We ran r2SCAN on Pb3P4O13 (#2) and found that its rms displacement along one axis at 0 K (Pb) is 0.037 Å, its rms displacement along one axis at 0 K (P) is 0.043 Å and its rms displacement along one axis at 0 K (O) is 0.064 Å. We ran r2SCAN on electrons trapped by the film itself in a-Nb2O5 (⟨…⟩ over sites) (remark: the same calculation in HSE06 failed its lab check; a learned potential made the glass) and found that its transition level above valence band (0/-1) is 3.15 eV, its transition level above valence band (-1/-2) is 3.24 eV and its transition level above valence band (0/-2) is 3.20 eV. When TaVNi2Al2 (P-4m2) is calculated with MACE-MPA-0 (machine-learned potential), the shear modulus (Hill average) is 51.47 GPa, the Young's modulus (Hill average) is 137.6 GPa, the elastic constant C11 is 211.3 GPa, the elastic constant C12 is 113.7 GPa, the elastic constant C13 is 98.04 GPa and the elastic constant C33 is 225.6 GPa. We ran r2SCAN on Ga5Ir (#140) and found that its elastic constant (C11) is 157 GPa, its elastic constant (C12) is 45.2 GPa, its elastic constant (C13) is 80.4 GPa, its elastic constant (C33) is 280 GPa, its elastic constant (C44) is 23.8 GPa and its elastic constant (C66) is 54.1 GPa. We ran HSE06 on RbSrCO3F (#187) and found that its theoretical least direct gap is 5.96 eV and its theoretical band gap with spin-orbit coupling is 5.96 eV. We ran r2SCAN on the (10-11) facet of Al5Ba5Si (#187) (top layer BaAl, then 2 Ba) and found that its work function is 2.14 eV. When Be4Ni2Si (#186) is calculated with r2SCAN, the formation energy is -0.35 eV per atom. We ran r2SCAN on Pd4La2Ge3P (#115) and found that its plasma frequency is 4.06 eV, its rms Fermi velocity is 4.38 ×10⁵ m/s, its resistivity times mean free path is 14.2 ×10⁻¹⁶ Ω m², its lowest plasma frequency is 2.66 eV, its highest plasma frequency is 4.60 eV and its resistivity times mean free path along best axis is 11.2 ×10⁻¹⁶ Ω m². We ran B3LYP on chloropyromorphite (Pb5P3O12Cl) and found that its formation energy is -2.00 eV per atom. When Al5Ru4Co (#123) is calculated with r2SCAN, the mean Bader charge (Co) is -1.60 e, the mean Bader charge (Ru) is -2.14 e and the mean Bader charge (Al) is 2.03 e. We ran r2SCAN+rVV10 on Y4SbTe3 (Cmmm) and found that its electrons per atom (filled shells, Y 4d) is 2.2, its electrons per atom (filled shells, Sb 5s) is 1.5, its band centre from the Fermi level (filled shells, Sb 5s) is -10.21 eV, its electrons per atom (filled shells, Sb 5p) is 3.9, its band centre from the Fermi level (filled shells, Sb 5p) is -3.25 eV and its electrons per atom (filled shells, Te 5s) is 1.6. When ZnBeGe2Sb4 (#121) is calculated with HSE06, the formation energy is -0.03 eV per atom.